First-principles data

r²SCAN+rVV10 gives C24H12Br2F8N6O2 (No. 2) a CBM effective mass of 34.00 m_e.
r²SCAN+rVV10 gives Na2PHS4 (No. 31) a CBM effective mass of 0.82 m_e.
r²SCAN+D3(BJ) predicts that As2SSe2 (No. 166) (under uniaxial strain of +1.2% in the [11-20] direction) has a CBM effective mass of 0.15 m_e.
r²SCAN+rVV10 predicts that K2SrSnSe4 (No. 121) has a CBM effective mass of 0.38 m_e.
DFT-LDA gives Y2SeO6 (No. 121) a CBM effective mass of 0.65 m_e.
optB88-vdW predicts that lithium indium disulfide (No. 140) has a CBM effective mass of 0.27 m_e.
r²SCAN+rVV10 gives PdPuI6 (No. 12) a CBM effective mass of 4.50 m_e.
DFT-LDA gives 6H-carborundum a CBM effective mass of 0.51 m_e. As measured, it has an electron mass of 0.61 m_e (6H).
r2SCAN meta-GGA gives Sn2OBrF (No. 67) a CBM effective mass of 0.35 m_e.
DFT (PBEsol) predicts that barium fluosilicate (No. 225) has a CBM effective mass of 0.61 m_e.
rVV10 predicts that C4F4S3 (P-1) (remark: doubtful) has a CBM effective mass of 2.41 m_e.
r²SCAN+D4 predicts that C8O4Te2 (No. 58) has a CBM effective mass of 1.51 m_e.
DFT (PBEsol) predicts that Cs2InCl5 (No. 123) (under uniaxial strain of +0.5% in the [100] direction) has a CBM effective mass of 0.62 m_e.
r2SCAN meta-GGA predicts that SnB12H12 (No. 15) has a CBM effective mass of 1.40 m_e.
r2SCAN meta-GGA gives RbAg3Ca4F12 (No. 204) a CBM effective mass of 0.65 m_e.
HSE06+D3(BJ) gives La2PbI2 (No. 164) a CBM effective mass of 0.30 m_e.
r2SCAN meta-GGA predicts that sodium tetrahydroxoborate (No. 19) has a CBM effective mass of 0.54 m_e.
r²SCAN+rVV10 predicts that KRaCl3 (No. 148) has a CBM effective mass of 0.48 m_e.
r²SCAN+rVV10 gives Ca2AgScTe4 (No. 10) a CBM effective mass of 0.51 m_e.
r²SCAN+rVV10 gives ordered Ba0.5Ca0.5S (No. 129) a CBM effective mass of 0.48 m_e.
r²SCAN+U gives CrSn2V3(PO4)6 (No. 1) a CBM effective mass of 46.00 m_e.
r2SCAN meta-GGA predicts that Y2ZnTiO6 (No. 14) has a CBM effective mass of 2.10 m_e.
r²SCAN+D3(BJ)-ATM predicts that K2TaNbO6 (No. 8) (ε = +2% along [001], all other strain components zero) has a CBM effective mass of 0.68 m_e.
r²SCAN+rVV10 predicts that CuCd3Cl8 (No. 12) has a CBM effective mass of 7.20 m_e.